compound, space group, functional, remark, result
skippenite (Bi₂Se₂Te), R3̄m, LDA, -, "unit-cell volume (hexagonal axes, Z = 3) 435.8 Å³"
SrTiO₃, Amm2, PBEsol, -, unit cell volume (Z = 2) 118.4 Å³; volume per atom 11.84 Å³
InS, Fm-3m, PET-MAD-S 1.6 (machine-learned potential), -, unit cell volume 179.1 Å³; number of atoms in the cell 8
Zr₆Co₈Ni₈Ga₇, Fm3̄m, PBE, -, unit cell volume 1580 Å³; number of atoms in the cell 116
FeS, P63/mmc, SCAN+rVV10, -, cell volume (4 atoms) 49.65 Å³
Sc₃CuSiS₇, P6₃, PBEsol, -, conventional cell volume 419.7 Å³; number of formula units Z 2; volume per atom 17.49 Å³
Ce₂BiN₂, I4/mmm, r2SCAN, -, cell volume (Z = 2) 216.6 Å³
Ti₂PbN, R3̄m, PBEsol, -, "conventional cell volume (hexagonal axes, 12 atoms) 179.5 Å³; volume per atom 14.95 Å³"
Sr₂CuZn₅, Cmcm, r2SCAN, -, volume of the unit cell 675.2 Å³; number of atoms in the cell 32
TiGeTeSe₂, Pnma, r²SCAN+D4, -, volume of the conventional unit cell (20 atoms) 514.0 Å³
AlS, R3̄m, rev-vdW-DF2, -, volume of the unit cell (hexagonal axes) 263.5 Å³; number of atoms in the cell 12
AlIn, Pmmn, PET-OMAD-S (machine-learned potential), -, unit cell volume 89.56 Å³; number of formula units Z 2; volume per atom 22.39 Å³
GaIn2B2As5, Cm, MACE-MPA-0 (machine-learned potential), -, volume of the conventional unit cell 428.9 Å³; number of atoms in the cell 20; volume per atom 21.45 Å³
TiNb₂Mn₄Zn, P4/mmm, r2SCAN, -, cell volume 120.3 Å³; number of atoms in the cell 8
Li₄TiS₄, I4̄2m, PBEsol+SOC, -, unit cell volume 359.2 Å³; number of formula units Z 2
RuCu2Al4, I4/mmm, MS1, -, unit cell volume 202.2 Å³; number of atoms in the cell 14
Cr2WF8, P-1, r²SCAN+U, -, conventional cell volume 143.1 Å³; number of formula units Z 1
Mn₂FeNi₃, Cmmm, MEAM (force field), doubtful: it relaxed to a cell whose proportions differ from the given one's by over 8%, unit-cell volume 139.5 Å³; number of atoms in the cell 12
CaSe, Pm-3m, r2SCAN, -, unit cell volume (2 atoms) 48.17 Å³
AuRuF₇, P2₁/c, HSE06+D3, -, unit cell volume (36 atoms) 540.7 Å³
TeAsCl, P3m1, HSE06+D3, -, volume of the conventional unit cell 80.40 Å³; number of atoms in the cell 3; volume per atom 26.80 Å³
Li₂Ba₂HfS₅, C2/m, r2SCAN, -, volume of the unit cell 467.2 Å³; number of formula units Z 2
ordered Sn₀.₂Si₀.₃Ge₀.₅, I4̄m2, r2SCAN, -, cell volume 480.9 Å³; number of atoms in the cell 20; volume per atom 24.05 Å³
In₂Se₂S, I4₁md, r²SCAN+rVV10, -, unit-cell volume (Z = 4) 658.2 Å³